First-principles data

Q: What does DFT-PBEsol give for Hf2Ge in I4/mcm?
A: The cell volume (12 atoms) is 225.4 Å³.